Simulation summary

CoPd<sub>7</sub> (space group I4/mmm), (101)-oriented surface, top layer a half layer of Co, then Pd by r2SCAN meta-GGA -> atom-projected moment m of the Co atoms closest to the surface 2.36 Bohr magnetons, atom-projected moment m of the Pd atoms closest to the surface 0.27 Bohr magnetons
alpha-MnMoO4-type CrVO4 (space group C2/m), (010) surface, ending in 2 O (out of 6 O) over Cr, half a plane of V, 4 O (out of 6 O) and Cr2V2O4 by r2SCAN+U -> atom-projected moment m of the Cr atoms closest to the surface 2.21 Bohr magnetons
Fe<sub>6</sub>Ga<sub>5</sub> (space group C2/m), (11-1)-oriented surface, top layer a half layer of Fe, then Ga by r2SCAN meta-GGA -> atom-projected moment m of the Fe atoms closest to the surface 3.03 Bohr magnetons
NiV<sub>2</sub>Te<sub>2</sub>O<sub>10</sub> (space group P-1), (010)-oriented surface, top layer Te, then O by r2SCAN+U -> atom-projected moment m of the Ni atoms closest to the surface 1.68 Bohr magnetons